* N impurity paired with a vacancy in 3 µm of Si at a doping level of 1.5e14 cm^-3: VASP (PBE, full mesh) dark current density (log10) -16.2 A/cm²